1. intermetallic LaAg4Al2 (space group I4/mmm): DFT-r2SCAN ε_2^inter(0.5 eV) 60, ε_2^inter(0.75 eV) 32, ε_2^inter(1 eV) 27, ε_2^inter(1.25 eV) 24, ε_2^inter(1.5 eV) 22, ε_2^inter(2 eV) 22